DFT results

* Pm-3m Ti3InN(111) on P63/m Si3N4(10-10): r2SCAN+rVV10 (remark: this method failed a lab check: work of separation) interface separation energy 3.27 J/m2
* Fm-3m Co2MnSi(110) on Amm2 KNbO3(010): r2SCAN+rVV10 (remark: this method failed a lab check: work of separation) interface separation energy 1.13 J/m2
* Fm-3m TaC(100) on Fm-3m Ca(100): r2SCAN+rVV10 interface separation energy 1.42 J/m2, shortest film–substrate distance 2.54 Å, contact potential difference 0.699 eV
* monoclinic NbAs2 (10-1)/monoclinic Ba3As14 (011) stack, coincidence cell 2: r2SCAN+rVV10 (remark: this method failed a lab check: work of separation) interface separation energy 0.475 J/m2
* Fe (110) on polar orthorhombic hafnia-structured HfO2 (100): r2SCAN+rVV10 (remark: this method failed a lab check: a work of adhesion's change between two substrates) work of interfacial separation per unit area 1.87 J/m2, adhesion work (no more than twice the surface energy of the metal) 1.87 J/m2, contact angle θ 110 degrees
* AlB2-type YSi2 (10-10)/perovskite CaSnO3 (010) stack: r2SCAN+rVV10 (remark: this method failed a lab check: work of separation) interface separation energy 2.05 J/m2
* tetragonal AuI (001)/hexagonal MoTe2 (0001) stack: r2SCAN+rVV10 interface separation energy 0.249 J/m2, shortest film–substrate distance 3.89 Å, dipole potential step across the interface -0.0934 eV
* tetragonal PbTiO3 (100)/monoclinic As2Se3 (010) stack: r2SCAN+rVV10 interface separation energy 0.51 J/m2, shortest film–substrate distance 2.72 Å, dipole potential step across the interface 0.40 eV
* tetragonal Sn (110)/hexagonal MoTe2 (0001) stack: r2SCAN+rVV10 (remark: this method failed a lab check: work of separation) interface separation energy 0.37 J/m2
* Cmc21 Rb2S3(010) on Fd-3m Si(100), fit 3: r2SCAN+rVV10 interface separation energy 1.55 J/m2, shortest film–substrate distance 2.07 Å, dipole potential step across the interface -0.451 eV
* rhombohedral Ba3Nb2O8 (0001)/cubic SnF3 (111) stack: r2SCAN+rVV10 interface separation energy 1.23 J/m2, shortest film–substrate distance 2.11 Å, dipole potential step across the interface -2.61 eV
* cubic CsF (100)/cubic SrTiO3 (100) stack: r2SCAN+rVV10 interface separation energy 0.712 J/m2, shortest film–substrate distance 1.95 Å, dipole potential step across the interface -2.08 eV
* cubic AlP (100)/cubic MgS (100) stack: r2SCAN+rVV10 interface separation energy 0.676 J/m2, shortest film–substrate distance 2.31 Å, dipole potential step across the interface 1.40 eV
* Pbca PdSe2(001) on Fm-3m GeTe(100): r2SCAN+rVV10 interface separation energy 0.514 J/m2, shortest film–substrate distance 2.95 Å, dipole potential step across the interface 0.414 eV
* rutile RuO2 (110)/TiO2 (110) [P4_2/mnm] stack: r2SCAN+rVV10 (remark: this method failed a lab check: work of separation) interface separation energy 2.42 J/m2
* Sn (100) on YAlO3 (100): r2SCAN+rVV10 (remark: this method failed a lab check: a work of adhesion's change between two substrates) work of interfacial separation per unit area 0.67 J/m2, adhesion work (no more than twice the surface energy of the metal) 0.67 J/m2, contact angle θ 83 degrees